A15 Nb3Ir | rev-vdW-DF2 | unit cell volume (Z = 2) 135.8 Å³ | volume per atom 16.98 Å³
Co3 Fe1 Ni1 (Pmm2, No. 25) | MACE-MPA-0 (machine-learned potential) (remark: not the ground state) | unit cell volume 111.7 Å³ | number of atoms in the cell 10